| formula | symmetry | case | functional | remark | result |
|---|---|---|---|---|---|
| FeNiSn$_{4}$ | P4/mcc | - | DFT (r2SCAN) | - | states at the Fermi level per eV per atom of its element (Fe 3d) 0.34; states at the Fermi level per eV per atom of its element (Ni 3d) 0.36; states at the Fermi level per eV per atom of its element (Sn 5s) 0.074; states at the Fermi level per eV per atom of its element (Sn 5p) 0.19 |
| BaAlGaSe$_{4}$ | Ama2 | - | PET-OMat-S (machine-learned potential) | - | shear modulus (Hill average) 14.07 GPa; Young's modulus (Hill average) 35.70 GPa; highest zone-centre vibration of the computed cell 376.2 cm⁻¹; energy of mixing from BaGa2Se4 and BaAl2Se4 in the Cccm structure 1.206 meV/atom; Poisson's ratio (Hill average) 0.269; longitudinal speed of sound in a polycrystal 3.213 km/s |
| BaAl$_{2}$P$_{2}$ | P2$_{1}$/c | - | r2SCAN shifted to the HSE06 gap | - | calculated onset above band gap 0.18 eV; onset of direct absorption at 10 per μm 2.22 eV; direct absorption at 589 nm 6.1 per μm; efficiency of an ideal solar cell 0.5 μm thick by direct absorption 25.4 % |
| ReSeTe | P$\bar{1}$ | 2D sheet, 1L nanosheet | r2SCAN+D3(BJ) | - | cleavage energy 0.40 J/m2 |
| ordered Mg$_{0.25}$Cd$_{0.5}$Zn$_{0.25}$O | Imma | - | hybrid DFT (HSE06) | - | calculated band gap 1.96 eV |
| K$_{7}$CaGd$_{2}$B$_{15}$O$_{30}$ | R32 | - | r2SCAN shifted to the HSE06 gap | - | refractive index at long wavelengths 1.54; electronic permittivity 2.36; refractive index at 589 nm 1.55; birefringence at long wavelengths 0.004; birefringence at 589 nm 0.004; Abbe number 68 |
| Ti$_{2}$Sn$_{3}$O$_{10}$ | Cmm2 | - | DD-r2SCANH with spin-orbit coupling | - | calculated band gap 4.23 eV |
| Cu$_{2}$SiS$_{3}$ | Imm2 | - | r2SCAN with spin–orbit coupling | The undoped crystal's own electrons and holes change the coefficient by 10 μV/K or more up to 10¹⁹ per cm³ at 600 K and up to 10²⁰ at 900 K, and the second set's often at heavier doping and lower temperature too. Those values, of which some even have their sign reversed, hang on the gap, and on giving electrons and holes the same relaxation time. r2SCAN usually makes a gap too narrow. HSE06 gives these bands a gap of 1.14 eV | undoped Seebeck coefficient (a, 300 K) -285 μV/K; undoped Seebeck coefficient (a, 600 K) -188 μV/K; undoped Seebeck coefficient (a, 900 K) -178 μV/K; undoped Seebeck coefficient (b, 300 K) -727 μV/K; undoped Seebeck coefficient (b, 600 K) -391 μV/K; undoped Seebeck coefficient (b, 900 K) -252 μV/K |
| Ba$_{2}$AgGe$_{3}$ | Fmmm | - | DFT (r2SCAN) | - | mean Bader basin volume (Ba) 28.6 Å³; mean Bader basin volume (Ag) 26.7 Å³; mean Bader basin volume (Ge) 28.3 Å³ |
| α-WB | - | - | DFT (r2SCAN) | - | unscreened plasma energy of free electrons 5.91 eV; least unscreened plasma energy over polarisations 4.95 eV; plasmonic quality −ε1/ε2 at 633 nm 0.03; sunlight absorbed by an opaque piece 34 %; daylight through a 10 nm film 14 %; width of hyperbolic range 0.00 eV |
| MgMn3Te4 | P-43m | - | DFT (r2SCAN) | not the ground state | hole mass (harmonic mean over directions) 0.294 m_e; largest spin moment on one atom 4.462 μB |
| Cs$_{2}$CuHgBr$_{6}$ | I4/mmm | - | hybrid DFT (HSE06) | - | calculated least direct gap 1.64 eV; calculated band gap with spin-orbit coupling 1.57 eV |
| Ni$_{2}$FeAl | Fm$\bar{3}$m | - | DFT (r2SCAN) | - | nearest neighbours (Ni–Al) 2.47 Å; nearest neighbours (Ni–Fe) 2.47 Å |
| Sc$_{4}$ON$_{3}$ | Pm$\bar{3}$m | - | DFT (r2SCAN) | - | mean Bader charge (Sc) 1.83 e; mean Bader charge (O) -1.51 e; mean Bader charge (N) -1.93 e |
| Al$_{2}$SiTe | I$\bar{4}$2d | Si monovacancy | r2SCAN+rVV10 with HSE06 band edges | further charges may be stable | transition level above valence band (+2/0) 0.28 eV; transition level below conduction band (+2/0) 1.31 eV; transition level above valence band (0/-1) 1.13 eV; transition level below conduction band (0/-1) 0.45 eV; transition level above valence band (-1/-2) 1.24 eV; transition level below conduction band (-1/-2) 0.34 eV |
| NiTi$_{4}$Te$_{8}$ | C2/m | - | r2SCAN+rVV10 | - | states at the Fermi level 0.41 per eV per atom |